| Formula | Symmetry | Case | Theory | Remark | Result |
|---|---|---|---|---|---|
| anti-CdI2-type Ti2O | P-3m1 | +1% uniaxial strain along [1-100] | SevenNet-l3i5 (machine-learned potential) | - | lowest zone-center optical phonon frequency (negative if imaginary) 183.6 cm^-1 |
| chalcopyrite lithium aluminum telluride | - | - | r²SCAN+rVV10 | - | specific heat capacity at constant volume cV (T = 298 K) 0.313 kJ/(kg K) |
| KMgCoH6 | P312 | - | r²SCAN shifted to the HSE06 gap | - | n(0) 1.72; ε∞ 2.97; RI at 589 nm 1.76; zero-frequency electronic birefringence Δn(0) 0.052; Δn at 589 nm 0.059; Abbe number (νd) 32 |
| lanthanum vanadite (LaVO3) | C2/m | - | PBEsol | doubtful: it relaxed to a cell whose proportions differ from the given one's by over 8% | magnetic moment 0.00 μB per atom |
| PtNiSe4 | C2/m | on the lattice of PtNiS4 | r²SCAN+D3(BJ) | - | mean nearest-neighbour (NN) spacing 2.361 Å; average Se-site bond length (3 nearest neighbors) 2.399 Å |
| ordered MnCo2Si0.5Ge0.5 | P4/mmm | - | HSE06 | - | density of states within about 0.2 eV of the Fermi energy 0.240 states/eV per atom; DOS spin polarization near EF 36.55 %; largest on-site spin moment 3.570 μ_B |
| Zn3Mg3S2Te4 | P3m1 | - | MACE-MPA-0 (machine-learned potential) | - | Hill-averaged shear modulus GH 16.11 GPa; VRH Young's modulus 42.89 GPa; C11 64.63 GPa; C12 34.64 GPa; C13 25.95 GPa; C33 78.20 GPa |
| BiSn2In2 | P-3m1 | 119Sn Mössbauer parameters | r²SCAN+rVV10 | - | δIS (Sn, rel. to CaSnO3 or SnO2) 2.92 mm/s; Sn Mössbauer ΔEQ 0.04 mm/s |
| ErS2 | P21/c | at 600 K | r2SCAN | - | lattice heat conductivity 1.4 W m-1 K-1; κ_lat without phonon-isotope scattering 1.4 W m-1 K-1; lattice thermal conductivity at a grain size of 100 nm 1.2 W m-1 K-1; lattice heat diffusivity 0.66 mm²/s; CV per unit volume 2.07 MJ/(m³ K); specific-heat-weighted anharmonic phonon linewidth in percent of frequency 4.8 |
| Ag2CuHf | P4/nmm | - | r2SCAN | the magnetic order is undecided | largest atom-resolved magnetic moment 0.26 μ_B; spontaneous magnetization 0.09 T; magnitude of the spin polarisation P at the Fermi energy 0.00 %; magnetic energy difference ΔE = E_other − EFM (lowest-energy other order) 0.0 meV per magnetic atom |
| D024 Ni3Ti | - | conduction electrons | r²SCAN with spin–orbit coupling | The undoped crystal's own electrons and holes change the coefficient by 10 μV/K or more up to 10²¹ per cm³ at 300 K, up to 10²¹ at 600 K and up to 10²¹ at 900 K, and the second set's often at heavier doping and lower temperature too. Those values, of which some even have their sign reversed, hang on the overlap, and on giving electrons and holes the same relaxation time | thermopower S with 1e+18 carriers/cm³ at 600 K 2 μV/K; thermopower S with 1e+19 carriers/cm³ at 600 K 2 μV/K; thermopower S with 1e+21 carriers/cm³ at 600 K -2 μV/K |
| Ta2Pb3O8 | R-3m | - | MACE-MPA-0 (machine-learned potential) | - | lowest zone-center optical phonon frequency (negative if imaginary) -83.28 cm^-1 |